First-principles data

GaAl6NAs6 (space group Cm) was studied in DFT (PBEsol), where its volume of the conventional unit cell (Z = 2) equals 574.9 Å³ and its volume per atom equals 20.53 Å³.
ordered Ba0.25Ca0.75O (space group Cmmm, orthorhombic) was studied in hybrid DFT (HSE06), where its conventional cell volume (16 atoms) equals 250.6 Å³.
Within DFT (PBEsol), CsKPH (space group P3m1, trigonal) is found to have a unit-cell volume of 119.7 Å³ and a number of atoms in the cell of 4.
Al2GaPAs2 (space group Imm2) was studied in GFN1-xTB (tight binding), where its unit-cell volume (Z = 2) equals 264.8 Å³ and its volume per atom equals 22.06 Å³.
C8H20ClLiO8 (space group C2/c, monoclinic) was studied in r2SCAN+rVV10, where its unit-cell volume equals 1277 Å³, its number of formula units Z equals 4 and its volume per atom equals 8.400 Å³.
Within r2SCAN+D3(BJ), Mg2Y2Cu2As3P (space group Cm) is found to have a volume of the conventional unit cell of 394.4 Å³, a number of formula units Z of 2 and a volume per atom of 19.72 Å³.
iron thiophosphate (space group C2/m, monoclinic) was studied in DFT (r2SCAN), where its cell volume V equals 407.8 Å³ and its number of formula units Z equals 4.
pyrite-type cobalt phosphosulphide was studied in DFT (PBE), where its unit-cell volume (12 atoms) equals 158.9 Å³.
Zn2Mg2SeTe3 (space group R3m, rhombohedral) was studied in DFT (PBEsol), where its volume of the unit cell (hexagonal axes) equals 691.6 Å³ and its number of formula units Z equals 3.
Al5InAs6 (space group P-31m, trigonal) was studied in DFT (PBEsol), where its unit cell volume (Z = 1) equals 226.6 Å³.
Within SevenNet-l3i5 (machine-learned potential), Mg3In2Ga (space group Cmmm, orthorhombic) is found to have a volume of the conventional unit cell (24 atoms) of 533.0 Å³ and a volume per atom of 22.21 Å³.
CuAu-ordered GaInP2 (space group P-4m2) was studied in MACE-MPA-0 (machine-learned potential), where its cell volume (4 atoms) equals 95.10 Å³.
Fe9Mo3Co2 (space group Amm2) was studied in DFT (PBEsol), where its volume of the conventional unit cell (Z = 2) equals 329.3 Å³.
CaBrCl (space group Cmmm) was studied in PET-MAD-S 1.6 (machine-learned potential), where its volume of the conventional unit cell (12 atoms) equals 372.3 Å³ and its volume per atom equals 31.03 Å³.
ordered Cd0.25Mg0.5Hg0.25S0.75Se0.25 (space group Amm2, orthorhombic) was studied in DFT (r2SCAN), where its volume of the unit cell (16 atoms) equals 399.4 Å³.
Within hybrid DFT (HSE06), CdIn3AsTe4 (space group P1, triclinic) is found to have a cell volume V (9 atoms) of 310.1 Å³.